Simulation summary

DFT (LDA) predicts that ordered In₀.₅Ga₀.₅Sb [P3m1] has a unit cell volume (12 atoms) of 365.7 Å³ and a volume per atom of 30.48 Å³.
SevenNet-0 (machine-learned potential) gives CsTaO3 [Pm-3m] a unit cell volume (Z = 1) of 71.05 Å³.
PBE+D3(BJ) gives InGaSe2 [P-3m1] a unit cell volume of 215.4 Å³ and a number of atoms in the cell of 8.
MACE-MPA-0 (machine-learned potential) predicts that vacancy-ordered double perovskite Cs₂PtCl₆ has a unit cell volume of 1224 Å³ and a number of formula units Z of 4.
rigid-ion Morse (force field) predicts that rock-salt BaO has a unit cell volume (Z = 4) of 166.5 Å³.
r2SCAN+U+rVV10 gives Mg2MnMoO6 [R3] a unit cell volume (hexagonal axes) of 318.9 Å³ and a number of formula units Z of 3.
r2SCAN+rVV10 gives ordered Cs₀.₅K₀.₅I [R3̄m] a unit cell volume (hexagonal axes) of 591.8 Å³ and a number of atoms in the cell of 12.
DFT-PBEsol gives Na₂TeO₄ [Cmcm] a unit cell volume of 434.5 Å³ and a number of atoms in the cell of 28.
DFT-r2SCAN gives La₈TiIr₂₄Ga₁₅ [Cmm2] a unit cell volume of 1699 Å³ and a number of formula units Z of 2.
r2SCAN+U+rVV10 predicts that TlCrO₃ [Pnma] has a unit cell volume (20 atoms) of 219.8 Å³ and a volume per atom of 10.99 Å³.
DFT-r2SCAN predicts that MgZn4S5 [P3m1] has a unit cell volume (20 atoms) of 403.8 Å³.
rev-vdW-DF2 gives WNbS₄ [P6̄m2] a unit cell volume of 111.4 Å³, a number of atoms in the cell of 6 and a volume per atom of 18.57 Å³.
DFT-PBEsol predicts that Fe₅In [Cmmm] has a unit cell volume (Z = 2) of 149.9 Å³.
DFT-r2SCAN predicts that WFeSi [Cmcm] has a unit cell volume (24 atoms) of 295.0 Å³ and a volume per atom of 12.29 Å³.
MACE-MPA-0 (machine-learned potential) gives HfSi₂O₆ [C2] a unit cell volume (18 atoms) of 295.2 Å³.
r2SCAN+rVV10 gives LiAl(CN₂)₂ [P2/m] a unit cell volume of 77.68 Å³, a number of atoms in the cell of 8 and a volume per atom of 9.710 Å³.
DFT-r2SCAN predicts that TaNbB4 [Pmmm] has a unit cell volume (6 atoms) of 55.04 Å³.
MACE-MPA-0 (machine-learned potential) gives LiSr₂CuO₄ [P4/mmm] a unit cell volume of 109.4 Å³ and a number of formula units Z of 1.
DFT-r2SCAN predicts that Pd₃Te₂ [P2₁/m] has a unit cell volume of 214.9 Å³ and a number of formula units Z of 2.
PET-OMat-S (machine-learned potential) gives Sr₂HfPbO₆ [P4/mmm] a unit cell volume of 148.8 Å³ and a number of formula units Z of 1.
DFT-r2SCAN gives NbRuCo [P6₃/mmc] a unit cell volume of 81.71 Å³ and a number of formula units Z of 2.
DFT-r2SCAN predicts that ScAuGe [P63mc] has a unit cell volume of 112.0 Å³ and a number of formula units Z of 2.
DFT-HSE06 predicts that NaInSe₂ [R3̄m] has a unit cell volume (hexagonal axes, Z = 3) of 289.6 Å³.
DFT-r2SCAN predicts that NiPt₂ [Pnma] has a unit cell volume of 168.0 Å³ and a number of atoms in the cell of 12.